{"formula": "Re3O5Cl8", "sg": "#5", "xc": "r²SCAN+rVV10", "ρ [g/cm³]": 4.70, "E_hull (compound itself excluded from the hull) [meV atom⁻¹]": 35, "cohesive energy [eV per atom]": 4.26, "total DOS at the Fermi energy [per eV per atom]": 0.17}
{"formula": "cubic double perovskite Pb2MgWO6", "case": "on the lattice of Ba2MgWO6", "xc": "TASK", "conduction-band effective mass [m₀]": 1.11}